First-principles data

Q: What does r2SCAN+rVV10 give for the (01-13) In2SbAs surface (space group P3m1)?
A: The surface energy per unit area is 0.61 J m⁻².

Task: estimate the PBEsol result for the (11-20) surface of Mg2Cd3SSe4 (space group R3m) (4.2 Å film).
Answer: surface energy per unit area 0.35 J m⁻²

Task: estimate the r2SCAN+D3(BJ) result for the (100) surface of Zr4N3 (space group I4/mmm) (6.8 Å film).
Answer: surface energy per unit area 1.92 J m⁻²

Q: What does r2SCAN give for the (100) CaNi2In2 surface (space group C2/m) (NSP calculation)?
A: The surface energy per unit area is 0.86 J m⁻².